HSE06+D3 gives the indium gallium arsenide In₇GaAs₈ (#115) a conventional cell volume of 425.8 Å³, a number of formula units Z of 1 and a volume per atom of 26.61 Å³.

r2SCAN gives the rhenium silicide Re₄Si₇ (#116) a conventional cell volume of 603.7 Å³ and a number of formula units Z of 4.

r2SCAN predicts that the strontium tin silicide Sr₈Sn₂Si (#12) has a conventional cell volume (22 atoms) of 866.6 Å³.

PBEsol predicts that LaPtAsF (P4/nmm) has a conventional cell volume of 140.2 Å³, a number of formula units Z of 2 and a volume per atom of 17.53 Å³.

r2SCAN gives Ca₅Li₈MgN₁₂Si₄ (#12) a conventional cell volume (60 atoms) of 655.2 Å³ and a volume per atom of 10.92 Å³.

PET-OMAD-S (machine-learned potential) gives Br₄I₂K₂LiSc (#87) a conventional cell volume of 617.1 Å³, a number of atoms in the cell of 20 and a volume per atom of 30.86 Å³.

r2SCAN gives intermetallic Zn₃LaAl₈ (#156) a conventional cell volume (Z = 1) of 225.2 Å³ and a volume per atom of 18.77 Å³.

HSE06 predicts that Cd6Te5Se (P31m) has a conventional cell volume (Z = 1) of 410.8 Å³.

optB88-vdW predicts that Au₂MgSiTe₄ (#82) has a conventional cell volume (16 atoms) of 510.5 Å³ and a volume per atom of 31.91 Å³.

SevenNet-0 (machine-learned potential) gives zinc-blende CdSe (F-43m) a conventional cell volume (Z = 4) of 239.7 Å³.

r2SCAN predicts that intermetallic Ti₄NbGa₃ (#139) has a conventional cell volume (16 atoms) of 255.2 Å³.

HSE06 gives HgGeF6 (R-3) a conventional cell volume (hexagonal axes, 24 atoms) of 352.2 Å³.

r2SCAN+rVV10 predicts that the rhodium zinc antimonide RhZn₃Sb₃ (#62) has a conventional cell volume of 570.9 Å³ and a number of formula units Z of 4.

PET-OMat-S (machine-learned potential) gives intermetallic Au₃Ga (#221) a conventional cell volume of 70.97 Å³ and a number of formula units Z of 1.

r2SCAN+rVV10 gives the lithium copper titanium sulfide LiCu₃TiS₄ (#42) a conventional cell volume (36 atoms) of 635.4 Å³ and a volume per atom of 17.65 Å³.

TPSS gives the indium aluminum oxide InAlO₃ (#160) a conventional cell volume (hexagonal axes, Z = 3) of 156.6 Å³.

PET-OMAD-S (machine-learned potential) gives GaAlSb2 (P2/m) a conventional cell volume of 234.3 Å³, a number of atoms in the cell of 8 and a volume per atom of 29.29 Å³.

PBE0 gives GeO₃₂Si₇Zr₈ (#82) a conventional cell volume (96 atoms) of 945.6 Å³ and a volume per atom of 9.850 Å³.

PBE predicts that As₂Mg₃P₄ (#215) has a conventional cell volume (9 atoms) of 206.2 Å³ and a volume per atom of 22.91 Å³.

r2SCAN predicts that AsBa₄BrTe₂ (#139) has a conventional cell volume of 666.6 Å³, a number of formula units Z of 2 and a volume per atom of 41.66 Å³.

r2SCAN+D3(BJ) predicts that AlS₃Si (#162) has a conventional cell volume (10 atoms) of 193.5 Å³.

optB88-vdW predicts that Os3As2 (P-3m1) has a conventional cell volume (Z = 1) of 80.12 Å³.

BEEF-vdW gives the lanthanum indium silicide La₂InSi (#38) a conventional cell volume of 236.9 Å³ and a number of atoms in the cell of 8.

HSE06+D3 gives F₃N (#186) a conventional cell volume of 134.7 Å³ and a number of formula units Z of 2.